r2SCAN+rVV10 gives C4H8O2S2 (No. 14) a formation energy per atom of -0.28 eV per atom. r²SCAN gives Eu2Ti2O5 (No. 123) an electronic DOS in a window of about ±0.4 eV centered on the Fermi energy of 1.265 states/eV per atom, a spin polarization around the Fermi energy of 81.61 % and a maximum site-projected spin moment of 6.822 Bohr magnetons. r2SCAN+rVV10 with HSE06 band edges gives I on Te's site in Mg3Te2Se (Cc) (site 4a at 0.39 0.25 0.64, in the growth that favours it most) a formation energy at the VBM for charge state +1 of -1.64 eV, a formation energy at the VBM for charge state 0 of 1.51 eV and a formation energy at the VBM for charge state -1 of 4.77 eV. r²SCAN predicts that KPdCmO3 (C2/m) has a calculated direct band gap of 0.93 eV.